First-principles data

AlInP<sub>2</sub>(112) [zincblende (110)] deposited on AlGaAs<sub>2</sub>(100) [zincblende (110)], coincidence cell 3 by r2SCAN+rVV10 with dielectric-dependent hybrid r2SCAN band edges (remark: not checked against measurements) → VBM of AlInP<sub>2</sub> relative to AlGaAs<sub>2</sub> -0.42 eV, CBM of AlInP<sub>2</sub> relative to AlGaAs<sub>2</sub> 0.10 eV